Calculated properties

## famatinite (Cu3SbS4)
HSE06 with spin–orbit coupling results
undoped conductivity over relaxation time (300 K): 0.00060 ×10¹⁸ per Ω m s
undoped conductivity over relaxation time (600 K): 0.12 ×10¹⁸ per Ω m s
undoped conductivity over relaxation time (900 K): 0.93 ×10¹⁸ per Ω m s